Calculated properties

We ran r²SCAN on Ti5VCo4 (space group P4/mmm, #123) and found that its CIE 1976 lightness is 76, its CIELAB red-green coordinate a* is 1, its CIELAB b* (+ yellow, − blue) is -3 and its C* value in CIELAB color space is 4.
We ran r²SCAN on Sr2Ag3Sn (space group Cm, #8) and found that its CIE 1976 lightness is 82, its CIELAB red-green coordinate a* is -5, its CIELAB b* (+ yellow, − blue) is 3 and its C* value in CIELAB color space is 6.